DFT results

When AlInAg2O4 (No. 164) is calculated with PBEsol, with HSE06's band energies, the weighted hole mobility, the mobility times the density-of-states mass to the power 3/2 is 500 cm²/(V s) and the hole mobility in the basal plane, where the crystal is tetragonal, trigonal or hexagonal is 14 cm²/(V s).